r2SCAN+rVV10 with HSE06 band edges gives Pm-3m Ca3BiN(110) on P63/mmc LiNbO2(0001) a conduction band offset Ec(Ca₃BiN) − Ec(LiNbO₂) of -0.75 eV.

r2SCAN+rVV10 with HSE06 band edges predicts that the Si(110)/Sr₃BiN(110) interface has a conduction band offset Ec(Si) − Ec(Sr₃BiN) of 0.24 eV.

r2SCAN+rVV10 with dielectric-dependent hybrid r2SCAN band edges predicts that the cubic CdSe(110)/CuInTe₂(110) interface (remark: this method missed its lab check) has a conduction band offset Ec(CdSe) − Ec(CuInTe₂) of -0.36 eV.

HSE predicts that the InP(100)/cubic CdSe(100) interface, coincidence cell 4 (remark: this method missed its lab check) has a conduction band offset Ec(InP) − Ec(CdSe) of 0.10 eV.